DFT results

r2SCAN+rVV10 gives Ba8GaN2 (C2/m, #12) a mean Bader charge on barium atoms of 0.70 e, a mean Bader charge on gallium atoms of -1.89 e and a mean Bader charge on nitrogen atoms of -1.86 e. DFT-r2SCAN gives Ca5Zn4Ga (P4/mmm, #123) a mean Bader charge on calcium atoms of 1.29 e, a mean Bader charge on zinc atoms of -1.27 e and a mean Bader charge on gallium atoms of -1.40 e. r2SCAN+U predicts that Ba2NiTe4O10Cl2 (P-1, #2) has a mean Bader charge on barium atoms of 1.67 e, a mean Bader charge on nickel atoms of 1.28 e, a mean Bader charge on tellurium atoms of 2.34 e, a mean Bader charge on chlorine atoms of -0.74 e and a mean Bader charge on oxygen atoms of -1.25 e. r2SCAN+rVV10 gives K2LiLuAs2 (Ibam, #72) a mean Bader charge on potassium atoms of 0.75 e, a mean Bader charge on lithium atoms of 0.87 e, a mean Bader charge on lutetium atoms of 1.61 e and a mean Bader charge on arsenic atoms of -1.99 e. DFT-r2SCAN predicts that MgTaNi14 (P4/mmm, #123) has a mean Bader charge on magnesium atoms of 1.60 e, a mean Bader charge on tantalum atoms of 1.29 e and a mean Bader charge on nickel atoms of -0.21 e. r2SCAN+U predicts that ScCrV2O6 (P1, #1) has a mean Bader charge on scandium atoms of 2.08 e, a mean Bader charge on chromium atoms of 1.87 e, a mean Bader charge on vanadium atoms of 1.95 e and a mean Bader charge on oxygen atoms of -1.31 e. DFT-r2SCAN gives Y3P2Te (P-3m1, #164) a mean Bader charge on yttrium atoms of 1.79 e, a mean Bader charge on phosphorus atoms of -2.00 e and a mean Bader charge on tellurium atoms of -1.38 e. DFT-r2SCAN gives Cu2MgO4 (Cmcm, #63) a mean Bader charge on copper atoms of 1.42 e, a mean Bader charge on magnesium atoms of 1.77 e and a mean Bader charge on oxygen atoms of -1.15 e. DFT-r2SCAN predicts that Rh2Pt9Cu (P4/mmm, #123) has a mean Bader charge on rhodium atoms of 0.29 e, a mean Bader charge on platinum atoms of -0.12 e and a mean Bader charge on copper atoms of 0.49 e. DFT-r2SCAN predicts that Zr5ZnSn3 (P63/mcm) has a mean Bader charge on zirconium atoms of 1.15 e, a mean Bader charge on zinc atoms of -1.06 e and a mean Bader charge on tin atoms of -1.56 e. DFT-r2SCAN gives Pt2VGa (P4/mmm, #123) a mean Bader charge on platinum atoms of -0.96 e, a mean Bader charge on vanadium atoms of 1.14 e and a mean Bader charge on gallium atoms of 0.78 e. DFT-r2SCAN gives BaPd3Si (Imma, #74) a mean Bader charge on barium atoms of 1.33 e, a mean Bader charge on palladium atoms of -0.60 e and a mean Bader charge on silicon atoms of 0.48 e. DFT-r2SCAN gives MnCo2InC (P4/mmm, #123) a mean Bader charge on manganese atoms of 0.69 e, a mean Bader charge on cobalt atoms of 0.26 e, a mean Bader charge on indium atoms of 0.19 e and a mean Bader charge on carbon atoms of -1.40 e. DFT-r2SCAN predicts that GdCuSi (P6_3/mmc, #194) has a mean Bader charge on gadolinium atoms of 1.61 e, a mean Bader charge on copper atoms of -0.62 e and a mean Bader charge on silicon atoms of -0.99 e. DFT-r2SCAN predicts that Mg2Ni2Al (Immm, #71) has a mean Bader charge on magnesium atoms of 1.56 e, a mean Bader charge on nickel atoms of -2.16 e and a mean Bader charge on aluminum atoms of 1.21 e. DFT-r2SCAN gives Nb14MoIn (P4/mmm, #123) a mean Bader charge on niobium atoms of 0.10 e, a mean Bader charge on molybdenum atoms of -0.65 e and a mean Bader charge on indium atoms of -0.76 e. DFT-r2SCAN predicts that PdRh5Te8 (F-43m, #216) has a mean Bader charge on palladium atoms of -0.23 e, a mean Bader charge on rhodium atoms of -0.21 e and a mean Bader charge on tellurium atoms of 0.16 e. DFT-r2SCAN gives Mg5Au2 (Ibam, #72) a mean Bader charge on magnesium atoms of 1.48 e and a mean Bader charge on gold atoms of -3.70 e. DFT-r2SCAN predicts that Mn4Zn5Ga2 (P2/m, #10) has a mean Bader charge on manganese atoms of 0.43 e, a mean Bader charge on zinc atoms of -0.20 e and a mean Bader charge on gallium atoms of -0.38 e. r2SCAN+rVV10 predicts that SrCa2Cu2 (Cmc21) has a mean Bader charge on strontium atoms of 1.07 e, a mean Bader charge on calcium atoms of 0.87 e and a mean Bader charge on copper atoms of -1.40 e. DFT-r2SCAN predicts that TbCuSi (P6_3/mmc, #194) has a mean Bader charge on terbium atoms of 1.62 e, a mean Bader charge on copper atoms of -0.59 e and a mean Bader charge on silicon atoms of -1.03 e. DFT-r2SCAN predicts that Sr2Ir2Ge2B (C2/m, #12) has a mean Bader charge on strontium atoms of 1.41 e, a mean Bader charge on iridium atoms of -1.26 e, a mean Bader charge on germanium atoms of -0.24 e and a mean Bader charge on boron atoms of 0.18 e. DFT-r2SCAN predicts that ScMg2Zn (Cmcm, #63) has a mean Bader charge on scandium atoms of 1.24 e and a mean Bader charge on zinc atoms of -2.92 e. DFT-r2SCAN predicts that Ca4MgIn3 (R-3m) has a mean Bader charge on calcium atoms of 1.29 e, a mean Bader charge on magnesium atoms of -0.16 e and a mean Bader charge on indium atoms of -1.66 e. r2SCAN+rVV10 predicts that C19H13N (C2/c, #15) has a mean Bader charge on carbon atoms of 0.03 e, a mean Bader charge on hydrogen atoms of 0.06 e and a mean Bader charge on nitrogen atoms of -1.29 e. DFT-r2SCAN gives Sc2Co2In (Cmmm, #65) a mean Bader charge on scandium atoms of 1.49 e, a mean Bader charge on cobalt atoms of -1.04 e and a mean Bader charge on indium atoms of -0.90 e. r2SCAN+rVV10 gives C10H13BiCl2O2 (P-1, #2) a mean Bader charge on hydrogen atoms of 0.06 e, a mean Bader charge on carbon atoms of 0.13 e, a mean Bader charge on bismuth atoms of 1.65 e, a mean Bader charge on oxygen atoms of -1.13 e and a mean Bader charge on chlorine atoms of -0.68 e. DFT-r2SCAN predicts that BaSrBiMgO6 (F-43m, #216) has a mean Bader charge on barium atoms of 1.59 e, a mean Bader charge on strontium atoms of 1.66 e, a mean Bader charge on bismuth atoms of 2.62 e, a mean Bader charge on magnesium atoms of 1.77 e and a mean Bader charge on oxygen atoms of -1.27 e. DFT-r2SCAN gives Hf2ZnAl3 (R-3m, #166) a mean Bader charge on hafnium atoms of 0.95 e, a mean Bader charge on zinc atoms of -1.49 e and a mean Bader charge on aluminum atoms of -0.13 e. DFT-r2SCAN gives Y8CSe4S3 (R-3m, #166) a mean Bader charge on yttrium atoms of 1.73 e, a mean Bader charge on carbon atoms of -2.50 e, a mean Bader charge on selenium atoms of -1.53 e and a mean Bader charge on sulfur atoms of -1.74 e. DFT-r2SCAN gives Ba3YSb2O9 (P-3m1, #164) a mean Bader charge on barium atoms of 1.59 e, a mean Bader charge on yttrium atoms of 2.22 e, a mean Bader charge on antimony atoms of 2.71 e and a mean Bader charge on oxygen atoms of -1.38 e. DFT-r2SCAN gives Sr3Pd4Zn2 (C2/m, #12) a mean Bader charge on strontium atoms of 1.33 e, a mean Bader charge on palladium atoms of -0.98 e and a mean Bader charge on zinc atoms of -0.03 e.